Computed values

[r2SCAN+U] Yb2Cu(SO4)2(TeO3)2 (P-1, #2): hull distance = 0.0 meV per atom, ρ_calc = 5.33 g cm⁻³
[r2SCAN+rVV10 with HSE06 band edges] chalcopyrite MgSnAs2, missing Sn atom (V_Sn) (remark: further charges may be stable): zero-phonon transition energy for electron capture by the q = +1 defect = 1.00 eV, Franck-Condon shift d_FC for capture of an electron by a center of charge +1 = 0.34 eV, luminescence band maximum for radiative capture of an electron by the defect with charge +1 = 0.65 eV, spectral width of the emission at T = 300 K (e⁻ capture, initial q = +1) = 0.32 eV
[DFT-HSE06] K2UBr4F2 (C2/m, #12): calculated smallest direct gap = 3.40 eV
[r2SCAN+rVV10] Sr6TeSe2S3 (C2/m): hole mass along the b-axis = 0.30 m_e, effective hole mass along the crystallographic c axis = 1.2 m_e, effective mass of holes normal to the (100) plane = 3.8 m_e
[optB88-vdW] ZrTe3 (zirconium tritelluride) (P21/m, #11), Hf atom occupying a Zr lattice site (Hf_Zr), 1 in 8 (remark: doubtful): mean density of states in a window of roughly ±0.4 eV centred on E_F = 0.308 states/eV per atom
[DFT-r2SCAN] MnTi4Se8 (C2/m, #12): single-crystal elastic constant C11 = 62.9 GPa, single-crystal elastic constant C12 = 21.4 GPa, single-crystal elastic constant C13 = 20.2 GPa, single-crystal elastic constant C22 = 116 GPa, single-crystal elastic constant C23 = 25.3 GPa, single-crystal elastic constant C33 = 119 GPa
[DFT-r2SCAN] Hf3PSe3 (I4132): hull distance = 0.0 meV per atom, E_coh = 5.78 eV/atom, ρ_calc = 8.97 g cm⁻³, formation energy with SOC = -1.484 eV/atom
[DFT-HSE06] SrLa3Ti4O12 (Pmm2, #25), F atom occupying an O lattice site (F_O) (site 2 of 6), 1 in 24: mean density of states in a window of roughly ±0.4 eV centred on E_F = 0.293 states/eV per atom
[optB86b-vdW] TiGe2 (titanium digermanide) (Pnma, #62), on the lattice of WGe2 (remark: doubtful: a control may not isolate what it is meant to, or may not be quite as described): mean density of states in a window of roughly ±0.4 eV centred on E_F = 0.412 states/eV per atom
[DFT-r2SCAN] TlPu(AsO4)2 (C2/m): V/N = 17.6 Å³ per atom
[HISS] (100)-oriented SrAg2SbAs surface (P4/nmm, #129), 6.9 Å film (remark: doubtful: it includes the strain energy of another functional's geometry): surface energy σ = 0.62 J m⁻²
[DFT-PBEsol] Ba4N2HBr (R-3m, #166): hole conductivity effective mass (directional harmonic mean) = 1.227 m_e, shear modulus (VRH average) = 19.63 GPa, polycrystalline Young's modulus (Hill) = 50.46 GPa, stiffness matrix element C11 = 68.58 GPa, stiffness matrix element C12 = 27.13 GPa